First-principles data

| Crystal | Symmetry | Case | Functional | Remark | Result |
|---|---|---|---|---|---|
| TlYSSe | P-6m2, hexagonal | -3.6% uniaxial strain parallel to [0001] | DFT-LDA | without LO-TO splitting | highest phonon wavenumber at q = 0 (without LO–TO splitting) 282 cm⁻¹ |
| C17H8Br2O3 | C2/c | - | HSE | - | computed energy band gap 2.9 eV |
| NbPa3Na4N8 | R-3m, rhombohedral | - | r²SCAN | - | electron band mass 4.40 m_e |
| ZnMg3O4 | P4/mmm, tetragonal | - | r²SCAN | - | B/G ratio 1.47; longitudinal sound velocity vL 8.60 km s⁻¹; sound velocity vT (shear mode) 5.14 km s⁻¹; average speed of sound 5.68 km s⁻¹; Debye characteristic temperature 802 K; κph,min 2.4 W/m-K |